DFT results

Within r2SCAN+rVV10 shifted to the HSE06 gap, rhombohedral Rb<sub>2</sub>BeGeBr<sub>6</sub> (R3) is found to have a n<sub>o</sub>(589 nm) of 1.91 and a n (E ∥ c, λ = 589 nm) of 1.84.
Na2CdUBr8 (P2/m) was studied in r2SCAN+U shifted to the HSE06 gap, where its index of refraction at 34° to the a-axis for a wavelength of 589 nm equals 1.82, its n (E ∥ b, λ = 589 nm) equals 1.87 and its principal refractive index at 589 nm (axis inclined 38° to c) equals 1.90.